First-principles data

HfZrTi2O8 in P1 | DFT (PBEsol) | ΔE_mix vs. Pc ZrTiO4 and Pc HfTiO4: 0.355 meV/atom